Calculated properties

Within r²SCAN with spin–orbit coupling, CoPd4Pt (C2/m) is found to have an orbital moments (spins along b, Co) of 0.082 μB. orthorhombic ScTi2Pt2In3 intermetallic (Amm2, orthorhombic) was studied in DFT (r2SCAN), where its colour CIELAB (L*) equals 80, its colour CIELAB (a*) equals -1, its colour CIELAB (b*) equals 3 and its colour CIELAB (C*) equals 3. Within DFT (r2SCAN), trigonal YAgP2Se6 (P-31c, trigonal) is found to have a r2SCAN gap without the coupling of 1.85 eV. monoclinic Mn3Ir intermetallic (P2_1/m, monoclinic) was studied in DFT (r2SCAN), where its net magnetic moment equals 0.00 μB/atom. Within DFT-PBEsol, hexagonal RuGa2Al6 intermetallic (P-62m, hexagonal) is found to have a lowest optical phonon at the zone centre (negative if imaginary) of 92.08 cm⁻¹, a resistivity from phonons at 300 K (in the basal plane) of 25.58 μΩ cm, a resistivity from phonons at 300 K (along c) of 8.909 μΩ cm, an electron-phonon coupling constant λ of 0.414 and an electrons' mean free path at 300 K of 9.850 nm. triclinic rubidium tin sulfide (RbSnS3) (P-1, triclinic) was studied in r²SCAN+rVV10, where its field gradient Vzz (Rb) equals 2.42 ×10²¹ V/m², its field gradient's asymmetry (Rb) equals 0.17, its quadrupole coupling size (Rb) equals 7.81 MHz, its highest NQR line (Rb) equals 3.92 MHz, its field gradient Vzz (Sn) equals -5.34 ×10²¹ V/m² and its field gradient's asymmetry (Sn) equals 0.33. orthorhombic Cu3AsS4 was studied in r²SCAN with spin–orbit coupling (remark: The undoped crystal's own electrons and holes change the coefficient by 10 μV/K or more up to 10¹⁸ per cm³ at 300 K, up to 10²⁰ at 600 K and up to 10²⁰ at 900 K, and the second set's often at heavier doping and lower temperature too. Those values, of which some even have their sign reversed, hang on the gap, and on giving electrons and holes the same relaxation time. r2SCAN usually makes a gap too narrow. HSE06 gives these bands a gap of 0.94 eV), where its undoped conductivity over relaxation time (a, 300 K) equals 0.063 ×10¹⁸ per Ω m s, its undoped conductivity over relaxation time (a, 600 K) equals 0.94 ×10¹⁸ per Ω m s, its undoped conductivity over relaxation time (a, 900 K) equals 3.6 ×10¹⁸ per Ω m s, its undoped conductivity over relaxation time (b, 300 K) equals 0.051 ×10¹⁸ per Ω m s, its undoped conductivity over relaxation time (b, 600 K) equals 0.55 ×10¹⁸ per Ω m s and its undoped conductivity over relaxation time (b, 900 K) equals 1.7 ×10¹⁸ per Ω m s. tetragonal SrCuIn3 intermetallic (I4mm, tetragonal) was studied in PET-MAD-S 1.6 (machine-learned potential), where its lowest optical phonon at the zone centre (negative if imaginary) equals 63.20 cm⁻¹.